DFT results

triclinic CsLaIn₄I₈ (No. 1)
functional: r2SCAN+rVV10
largest acousto-optic figure of merit for longitudinal sound: 587.75 10⁻¹⁵ s³/kg
largest Brillouin figure n⁷p²/ρv: 3519 10⁻⁹ m² s/kg
change of the mean refractive index with pressure: 123.01 10⁻³ per GPa